[r2SCAN] ZrCr2H4 [I41/a], no spin: theoretical density = 6.11 g cm⁻³, cohesive energy (E_coh) = 3.22 eV per atom, DOS at the Fermi level = 0.61 per eV per atom
[r2SCAN] MoGa4 [F-43m]: theoretical density = 7.46 g cm⁻³, energy relative to the most stable decomposition products = 169 meV/atom, cohesive energy (E_coh) = 3.40 eV per atom, DOS at the Fermi level = 0.24 per eV per atom
[r2SCAN] Tl2HgSnS4 [I-42m]: theoretical density = 6.74 g cm⁻³, energy relative to the most stable decomposition products = 17 meV/atom, cohesive energy (E_coh) = 2.87 eV per atom [observed: density 6.876 g/cm³ (tetragonal, calculated from X-ray cell)]
[r2SCAN+rVV10] SrCa2Cl6 [Immm]: theoretical density = 2.73 g cm⁻³, energy relative to the most stable decomposition products = 36 meV/atom, cohesive energy (E_coh) = 4.40 eV per atom